Calculated properties

GaZn₂Ti₃ (Cmmm) by PBEsol => Debye temperature (elastic) 392.8 K